Simulation summary

## monoclinic PtCuAl (C2/m)
r2SCAN results
total DOS at the Fermi energy calculated with SOC: 0.35 per eV per atom
SOC-corrected cohesive energy: 4.88 eV per atom

## tetragonal Ba2AuBi5 (I4mm)
r2SCAN+rVV10 results
total DOS at the Fermi energy calculated with SOC: 0.56 per eV per atom